{"formula": "S₈Sn₃Ta", "sg": "P3̄m1, No. 164", "case": "-0.5% biaxial strain in the (0001) plane", "xc": "OFR2", "density of states within about 0.4 eV of the Fermi level [states/eV per atom]": 0.175}
{"formula": "paramontroseite VO2", "sg": "Pnma", "xc": "PBEsol+U", "density of states within about 0.4 eV of the Fermi level [states/eV per atom]": 0.112, "spin polarisation near the Fermi level [%]": 99.97, "largest spin moment on one atom [μB]": 1.086}
{"formula": "AlIn₅N₄P₂", "sg": "P3m1, No. 156", "case": "+2% uniaxial strain along [11-20], other dimensions held", "xc": "GGA-PBEsol", "density of states within about 0.4 eV of the Fermi level [states/eV per atom]": 0.101, "energy relative to the unstrained cell [meV/atom]": 2.836, "uniaxial stress, positive in tension [GPa]": 2.761}
{"formula": "Au₂MgMn₂Sn", "sg": "Imm2, No. 44", "xc": "r²SCAN", "remark": "not the ground state", "density of states within about 0.4 eV of the Fermi level [states/eV per atom]": 0.459, "spin polarisation near the Fermi level [%]": -37.31, "highest zone-centre vibration of the computed cell [cm⁻¹]": 268.6, "largest spin moment on one atom [μB]": 4.172}
{"formula": "F₄Nb", "sg": "I4/mmm, No. 139", "xc": "rVV10", "remark": "doubtful: it relaxed to a cell whose proportions differ from the given one's by over 8%", "density of states within about 0.4 eV of the Fermi level [states/eV per atom]": 0.646}
{"formula": "IrPZr", "sg": "P31m, No. 157", "case": "iridium-site ruthenium (Ru_{Ir}), 1 in 9", "xc": "r²SCAN", "density of states within about 0.4 eV of the Fermi level [states/eV per atom]": 0.488}
{"formula": "Fe₂MgPd₉", "sg": "P4/mmm, No. 123", "case": "neutral vacant palladium site (Va_{Pd}) (site 1 of 4), 48-atom cell", "xc": "OFR2", "density of states within about 0.4 eV of the Fermi level [states/eV per atom]": 0.829, "spin polarisation near the Fermi level [%]": -26.32, "net spin moment of the cell [μB]": 33.76, "largest spin moment on one atom [μB]": 3.296}
{"formula": "HfIrMnRh", "sg": "F4̄3m, No. 216", "case": "neutral antisite rhodium on the manganese sublattice (Rh_{Mn}), 32-atom cell", "xc": "GGA-PBEsol", "density of states within about 0.4 eV of the Fermi level [states/eV per atom]": 0.584, "spin polarisation near the Fermi level [%]": 16.93, "net spin moment of the cell [μB]": 33.33, "largest spin moment on one atom [μB]": 3.822}